{"compound": "CuZrHf", "space_group": "P4/mmm", "method": "DFT-r2SCAN", "unscreened plasma energy of free electrons [eV]": 3.43, "least unscreened plasma energy over polarisations [eV]": 2.83, "lowest plasmon [eV]": 15.53, "plasmonic quality −ε1/ε2 at 633 nm": 0.03, "sunlight absorbed by an opaque piece [%]": 41, "daylight through a 10 nm film [%]": 21}
{"compound": "In8PdMg2", "space_group": "P4/mmm", "method": "DFT-r2SCAN", "unscreened plasma energy of free electrons [eV]": 6.99, "least unscreened plasma energy over polarisations [eV]": 6.03, "lowest plasmon [eV]": 11.55, "plasmonic quality −ε1/ε2 at 633 nm": 1.8, "sunlight absorbed by an opaque piece [%]": 14, "daylight through a 10 nm film [%]": 15}
{"compound": "Ir2La3", "space_group": "P-3m1", "method": "DFT-r2SCAN", "unscreened plasma energy of free electrons [eV]": 3.83, "least unscreened plasma energy over polarisations [eV]": 3.61, "lowest plasmon [eV]": 11.64, "sunlight absorbed by an opaque piece [%]": 49, "daylight through a 10 nm film [%]": 26, "width of hyperbolic range [eV]": 0.00}
{"compound": "AgPd6Nb", "space_group": "P4/mmm", "method": "DFT-r2SCAN", "unscreened plasma energy of free electrons [eV]": 4.38, "least unscreened plasma energy over polarisations [eV]": 3.11, "lowest plasmon [eV]": 8.49, "plasmonic quality −ε1/ε2 at 633 nm": 0.07, "sunlight absorbed by an opaque piece [%]": 38, "daylight through a 10 nm film [%]": 11}
{"compound": "Y4ON3", "space_group": "Pm-3m", "method": "DFT-r2SCAN", "unscreened plasma energy of free electrons [eV]": 4.41, "lowest plasmon [eV]": 1.86, "width of clear window above plasmon [eV]": 0.69, "sunlight absorbed by an opaque piece [%]": 50, "daylight through a 10 nm film [%]": 93, "mean interband ε2 from 800 to 2500 nm": 2.9}
{"compound": "VSc3O", "space_group": "P4/mmm", "method": "DFT-r2SCAN", "unscreened plasma energy of free electrons [eV]": 1.39, "least unscreened plasma energy over polarisations [eV]": 1.32, "lowest plasmon [eV]": 8.42, "sunlight absorbed by an opaque piece [%]": 53, "daylight through a 10 nm film [%]": 31, "width of hyperbolic range [eV]": 0.00}
{"compound": "Zn2Mn", "space_group": "I4_1/amd", "method": "DFT-r2SCAN", "unscreened plasma energy of free electrons [eV]": 4.53, "least unscreened plasma energy over polarisations [eV]": 3.08, "lowest plasmon [eV]": 13.89, "plasmonic quality −ε1/ε2 at 633 nm": 0.36, "sunlight absorbed by an opaque piece [%]": 35, "daylight through a 10 nm film [%]": 20}
{"compound": "Zn4Cu2Pt3", "space_group": "C2/m", "method": "DFT-r2SCAN", "unscreened plasma energy of free electrons [eV]": 6.55, "least unscreened plasma energy over polarisations [eV]": 5.72, "lowest plasmon [eV]": 14.92, "plasmonic quality −ε1/ε2 at 633 nm": 0.84, "sunlight absorbed by an opaque piece [%]": 29, "daylight through a 10 nm film [%]": 32}
{"compound": "Sr2PdSb2", "space_group": "C2/m", "method": "r²SCAN+rVV10", "unscreened plasma energy of free electrons [eV]": 1.89, "least unscreened plasma energy over polarisations [eV]": 1.40, "lowest plasmon [eV]": 12.24, "sunlight absorbed by an opaque piece [%]": 61, "daylight through a 10 nm film [%]": 35, "width of hyperbolic range [eV]": 0.11}
{"compound": "CuIr3Ca2Ge4", "space_group": "P-4m2", "method": "DFT-r2SCAN", "unscreened plasma energy of free electrons [eV]": 4.18, "least unscreened plasma energy over polarisations [eV]": 2.84, "lowest plasmon [eV]": 16.81, "plasmonic quality −ε1/ε2 at 633 nm": 1.1, "sunlight absorbed by an opaque piece [%]": 34, "daylight through a 10 nm film [%]": 41}